cubic K2NaMnH6 (space group Fm-3m) by r²SCAN → volume of the conventional unit cell (Z = 4) 543.6 Å³, volume per atom 13.59 Å³
rhombohedral Rh4Sb4SeS3 (space group R3) by r²SCAN → volume of the conventional unit cell (hexagonal axes) 683.6 Å³, number of atoms in the cell 36
tetragonal Sc3Pd2Mg (space group P4/mmm) by r²SCAN → volume of the conventional unit cell 117.1 Å³, number of atoms in the cell 6
trigonal Mn2N (space group P-31m) by OFR2 → volume of the conventional unit cell (Z = 3) 86.61 Å³